Calculated properties

* ordered Ge0.3125Si0.6875 (#8): r²SCAN+SOC valence split off energy 0.13 eV, valence spin splitting 0.00 meV, conduction spin splitting 1 meV